| Compound | Functional | Result |
|---|---|---|
| PtSe2 on Mo0.75W0.25Te2 | r2SCAN+rVV10 with HSE06 band edges | E$_c$(PtSe$_2$) - E$_c$(Mo$_{0.75}$W$_{0.25}$Te$_2$) -0.286 eV |
| Sb$_2$Te$_2$Se/HfNBr van der Waals heterostructure | r2SCAN+rVV10 with HSE06 band edges | E$_c$(Sb$_2$Te$_2$Se) - E$_c$(HfNBr) -0.392 eV |
| BiITe/BiOI van der Waals heterostructure | r2SCAN+rVV10 with HSE06 band edges | E$_c$(BiITe) - E$_c$(BiOI) 0.173 eV |
| PtTe2 on Mo0.25W0.75Te2 | r2SCAN+rVV10 with HSE06 band edges | E$_c$(PtTe$_2$) - E$_c$(Mo$_{0.25}$W$_{0.75}$Te$_2$) -0.225 eV |
| HfS$_2$/PdSe$_2$ van der Waals heterostructure | r2SCAN+rVV10 with HSE06 band edges | E$_c$(HfS$_2$) - E$_c$(PdSe$_2$) -1.08 eV |
| WTeSe on PtSSe | r2SCAN+rVV10 with HSE06 band edges | E$_c$(WTeSe) - E$_c$(PtSSe) -0.00759 eV |
| GaS on Bi2Se3 | r2SCAN+rVV10 with HSE06 band edges | E$_c$(GaS) - E$_c$(Bi$_2$Se$_3$) 1.87 eV |
| PtS$_2$/SnS van der Waals heterostructure | r2SCAN+rVV10 with HSE06 band edges | E$_c$(PtS$_2$) - E$_c$(SnS) -0.928 eV |
| Sb2Te3 on SbI3 | r2SCAN+rVV10 with HSE06 band edges | E$_c$(Sb$_2$Te$_3$) - E$_c$(SbI$_3$) -0.449 eV |
| GeH on SiH | r2SCAN+rVV10 with HSE06 band edges | E$_c$(GeH) - E$_c$(SiH) -0.510 eV |
| MoTe$_2$/MoSeS van der Waals heterostructure | r2SCAN+rVV10 with HSE06 band edges | E$_c$(MoTe$_2$) - E$_c$(MoSeS) 0.573 eV |
| SbI$_3$/In2Se3-oct van der Waals heterostructure | r2SCAN+rVV10 with HSE06 band edges | E$_c$(SbI$_3$) - E$_c$(In$_2$Se$_3$-oct) 1.30 eV |
| GaTe/ZrS$_3$ van der Waals heterostructure | r2SCAN+rVV10 with HSE06 band edges | E$_c$(GaTe) - E$_c$(ZrS$_3$) 1.00 eV |
| SrFI/InSe van der Waals heterostructure | r2SCAN+rVV10 with HSE06 band edges | E$_c$(SrFI) - E$_c$(InSe) 2.28 eV |
| BiI3 on InSe | r2SCAN+rVV10 with HSE06 band edges | E$_c$(BiI$_3$) - E$_c$(InSe) -0.544 eV |
| MoTe$_2$/HfNBr van der Waals heterostructure | r2SCAN+rVV10 with HSE06 band edges | E$_c$(MoTe$_2$) - E$_c$(HfNBr) 0.361 eV |